| Formula | Symmetry | Case | experiment | Functional | Remark | Result |
|---|---|---|---|---|---|---|
| Zn2SiO4-III | Pnma | - | - | r²SCAN | - | V_zz at the Zn nucleus 2.48 ×10²¹ V/m²; η_Q(Zn) 0.65; modulus of the zinc nuclear quadrupole coupling e²Qq/h 7.32 MHz; position of the highest-frequency peak in the zinc NQR spectrum 2.05 MHz; V_zz at the Si nucleus -0.47 ×10²¹ V/m²; η_Q(Si) 0.89 |
| CaRuO₄ | P-1 | - | - | r²SCAN | - | convex hull distance ΔE_hull 14 meV/atom; cohesive energy of the solid 5.10 eV/atom; mass density 4.45 g/cm^3 |
| CaSn₂S₃ | I4/mmm | - | - | r²SCAN | doubtful: the k-mesh, or the interpolation on it, may be too coarse | photon energy at which the absorption coefficient reaches 10 μm⁻¹ 0.788 eV |
| ScIr₂In | P4/mmm | point defect Ag(Ir), 1 out of 16 | - | SOGGA11 | - | near-Fermi-level density of states (DOS, window half-width ≈ 0.4 eV) 0.291 states/eV per atom |
| HfSnSb | P4/nmm | - | - | r²SCAN | - | shortest Sn–Sn distance 2.84 angstrom; nearest-neighbour Hf–Sb distance 3.02 angstrom |
| Sc₂GaTiO₅ | P-1 | - | - | r2SCAN+U | - | heat of formation -3.19 eV/atom |
| GdBi₃Cr₄O₁₂ | Pm | - | - | r2SCAN+U | - | convex hull distance ΔE_hull 17 meV/atom; mass density 8.51 g/cm^3; E_form (SOC) -2.105 eV/atom |
| strontiofluorite (SrF₂) | - | - | shear modulus 35 GPa (cubic, 293 K, polycrystal average from single-crystal data), Young's modulus 89 GPa, Poisson's ratio 0.29 (cubic, 293 K, polycrystal average from single-crystal data), density 4.24 g/cm³ (theoretical full density), bulk modulus 69.87 GPa (fluorite, 300 K, adiabatic, ultrasonic pulse) | r²SCAN | - | shear modulus of elasticity 35.6 GPa; tensile modulus 92.0 GPa; Poisson's ratio σ 0.29; mass density 4.30 g/cm^3; K 74.4 GPa; universal anisotropy index (5G_V/G_R + K_V/K_R − 6) 0.04 |
| Ca2PdAl7 | P-4m2 | - | - | r²SCAN | - | partial DOS of Ca 3d states at E_F per eV and Ca atom 0.31; partial DOS of Pd 4d states at E_F per eV and Pd atom 0.22; partial DOS of Al 3p states at E_F per eV and Al atom 0.26 |
| HfSiO₄–crystalline Hf₃ZrN₄ interface | - | - | - | r2SCAN with HSE06 band edges | a learned potential made the glass; doubtful | p-type Schottky barrier height 3.118 eV |
| ScMn₂B₄ | Immm | - | - | r²SCAN | - | largest local moment 2.55 μB; saturation magnetisation μ_0M_s 0.00 T; magnitude of the spin polarisation P at the Fermi energy 0.00 %; energy change from FM to the most stable non-FM ordering -14 meV per magnetic atom |
| MgScInCl6 | P-31c | - | - | HSE06 | - | calculated smallest direct band-gap energy E_g,dir 3.73 eV; calculated E_g (with SOC) 3.59 eV |
| ZrTaNi₂Ge₄ | P4mm | strained +3.6% in shear between [001] and [100] | - | mBEEF | - | near-Fermi-level density of states (DOS, window half-width ≈ 0.2 eV) 0.746 states/eV per atom |
| CaPt₄In | F-43m | - | - | r²SCAN | - | electronic density of states N(E_F) with SO coupling 0.39 per eV per atom |
| Mn₂VCo₆Ge₃ | Immm | - | - | r2SCAN+rVV10 | - | net magnetic moment μ 1.08 Bohr magnetons per atom |
| RuN₃Cl₂ | P-1 | - | - | DD-r2SCANH with spin-orbit coupling | - | calculated band gap E_g 4.75 eV |
| YMg3Ni2 | C2/m | - | - | r²SCAN | - | ħω_p 3.32 eV; rms Fermi velocity ⟨v_F²⟩^(1/2) 4.03 ×10⁵ m/s; λ × ρ_0 19.2 ×10⁻¹⁶ Ω m²; ω_p,min 2.96 eV; plasma frequency along the direction where it is highest 3.59 eV; ρλ product along the best axis 16.8 ×10⁻¹⁶ Ω m² |
| Sc₃IrGa₅ | P-62m | - | - | PET-OMat-S (machine-learned potential) | - | single-crystal elastic constant C44 78.26 GPa; Poisson's ratio (Hill) 0.245; longitudinal wave velocity of the polycrystalline aggregate 5.016 km/s; transverse elastic wave velocity in the polycrystal 2.917 km/s; Debye temperature (elastic) 369.0 K |
| Au₃InAl₂ | P4/mmm | - | - | HSE06 | - | calculated band gap E_g 0.00 eV |
| Y₂PtAu | P2₁/m | - | - | r²SCAN | - | hyperbolic bandwidth 0.00 eV; absorptive part ε_2 of the interband dielectric function averaged from 800 to 2500 nm 37 |
| BaSiN₂ | Cmce | point defect V(N), Wyckoff position 8f (0, 0.1, 0.42) | - | DD-RSH-CAM | - | triple donor level (3+/2+) above E_v 0.70 eV; triple donor level (3+/2+) below E_c 4.09 eV; double donor level (2+/+) above E_v 1.02 eV; double donor level (2+/+) below E_c 3.77 eV; donor level (+/0) above E_v 3.46 eV; donor level (+/0) below E_c 1.34 eV |
| Zn2GaAl5 | Cmcm | - | - | r²SCAN | - | incompressibility 78 GPa |
| TiSn3O8 | Cmmm | - | - | r²SCAN | - | net magnetic moment μ 0.00 Bohr magnetons per atom |
| ordered Ba₀.₅Sr₀.₅Cu₂ | Immm | - | - | PBEsol | without LO-TO splitting | highest optical phonon frequency at Γ 183 cm-1 |
| ZnSn₂F₆ | P2₁/c | - | - | r²SCAN | - | high-frequency relative permittivity 2.61; ionic permittivity 5.02; index of refraction 1.62; birefringence Δn 0.031; normal-incidence reflectivity from ε_∞ 0.056; α_e 13.7 Å³ per formula unit |
| Am2Zr7O16 | R-3 | - | - | r²SCAN | - | spin splitting between the valence band edges 4.28 eV; width of the fully spin-polarized energy window above the CBM 0.22 eV |
| KSnAs | P63mc | - | - | r2SCAN with spin–orbit coupling | The undoped crystal's own electrons and holes change the coefficient by 10 μV/K or more up to 10¹⁸ per cm³ at 900 K, and the second set's often at heavier doping and lower temperature too. Those values hang on the gap, and on giving electrons and holes the same relaxation time. r2SCAN usually makes a gap too narrow. HSE06 gives these bands a gap of 0.87 eV | thermopower S (undoped, T = 600 K) -303 uV/K; thermopower S (undoped, T = 900 K) -211 uV/K |
| VWO4 | Cmmm | (010) surface, ending in O over VWO2 | - | r²SCAN | - | vacuum work function 4.90 eV |
| YMoGe | P4/nmm | - | - | LDA | - | near-Fermi-level density of states (DOS, window half-width ≈ 0.2 eV) 0.842 states/eV per atom; largest single-site spin moment (m_max) 0.000 μB |
| ordered In₀.₂₅Ga₀.₅Al₀.₂₅As | Pmm2 | (100) in-plane biaxial strain of +2.4%, no out-of-plane cell relaxation | - | PBEsol | - | lowest Γ-point phonon frequency excluding acoustic modes (imaginary reported as negative) 54.12 cm-1 |
| CrBrI₂ | Amm2 | - | - | PBEsol+DMFT | not the ground state | calculated band gap E_g 1.25 eV |
| NaLuBeSe₃ | Cmcm | - | - | r2SCAN shifted to the HSE06 gap | - | E_onset (direct absorption, α = 1/μm) 3.12 eV; calculated E_onset − E_g 0.15 eV; E_onset (direct absorption, α = 10/μm) 3.68 eV; absorption coefficient at 589 nm from direct transitions 0.00 per μm; maximum theoretical PV efficiency for a 0.5-micrometer-thick absorber (direct absorption only) 3.2 % |